compound; space group; system; method; remark; binding energy (positive if they attract) (Mg_Hf(+1) + Sc_Hf(-1) → Mg_Hf–Sc_Hf(0)) [eV]
polar orthorhombic HfO₂; Pca2₁; substitutional scandium impurity at the hafnium site paired with a substitutional magnesium impurity at the hafnium site; HSE; the host may rearrange around Mg_Hf(+1); 0.93